orthorhombic Nb2ZrAs [Cmcm] was studied in r²SCAN, where its avg. Bader charge (Zr) equals 1.22 e, its avg. Bader charge (Nb) equals 0.21 e and its avg. Bader charge (As) equals -1.64 e.
cubic Pt4CaSr [F-43m] was studied in r²SCAN, where its free-carrier plasma energy without interband screening equals 4.69 eV, its ħω of the lowest plasmon equals 5.58 eV, its −Re(ε)/Im(ε) at a wavelength of 633 nm equals 0.44, its solar-weighted absorptance of an optically thick sample equals 38 %, its light transmittance τv of a 10 nm layer equals 28 % and its average interband ε₂ between 800 and 2500 nm equals 30.
Within r²SCAN, orthorhombic Ir2Ru3W3 [Pmmm] is found to have an average QTAIM atomic volume of W of 13.3 Å³, an average QTAIM atomic volume of Ru of 14.2 Å³ and an average QTAIM atomic volume of Ir of 16.8 Å³.
Within r2SCAN+U, hexagonal Mo3Zn2O8 [P6_3mc] is found to have a formation energy of -1.85 eV/atom.
Hf3Si [Pm-3m] was studied in r²SCAN, where its hafnium electric field gradient (Vzz) equals -20.5 ×10²¹ V/m², its electric field gradient asymmetry η at the hafnium nucleus equals 0.00, its Hf quadrupolar coupling constant CQ (absolute value) equals 1670 MHz, its highest-frequency Hf NQR line equals 358 MHz and its silicon electric field gradient (Vzz) equals 0.00 ×10²¹ V/m².
trigonal SrCdO2H2Cl2 [P3m1] was studied in r2SCAN+rVV10, where its in-plane (ab) hole effective mass equals 3.0 m₀ and its hole effective mass along the c axis equals 15 m₀.
Within r²SCAN, W on Hf's site next to interstitial H in monoclinic HfO2 [P21/c] (remark: some electrons of W_Hf–H_i(-2) may be the host's own) is found to have a trap level Et − Ev (-/2-) of 4.19 eV.
hexagonal NiAgBa2Sb2 [P-6m2] was studied in MACE-MPA-0 (machine-learned potential) (remark: without LO-TO splitting), where its highest phonon wavenumber at q = 0 (without LO–TO splitting) equals 166 cm^-1.
Within r2SCAN+rVV10, orthorhombic AuAsI [Cmcm] is found to have a total magnetic moment per atom of 0.00 Bohr magnetons per atom.
tetragonal CuCoSc2 [P4/mmm] was studied in r²SCAN, where its hyperbolic bandwidth equals 0.00 eV and its average interband ε₂ between 800 and 2500 nm equals 15.
Y7RhBr12 [R-3] was studied in r2SCAN+rVV10 shifted to the HSE06 gap, where its ordinary-ray index of refraction at a wavelength of 589 nm equals 1.93 and its refractive index n in the crystallographic c direction at λ = 589 nm equals 2.26.
DyNiSb [F-43m] (at 300 K) was studied in r²SCAN, where its cubic-to-harmonic force ratio in percent at classical thermal displacements equals 14, its four-phonon share of heat-carrying phonon scattering in per cent equals 8 and its off-diagonal contribution to lattice thermal conductivity in percent equals 1.